When orthorhombic Al4SnO7(110) surface (space group Pmn21) (terminated by Al over O) is calculated with r²SCAN, the calculated electronic band gap of the surface is 3.76 eV.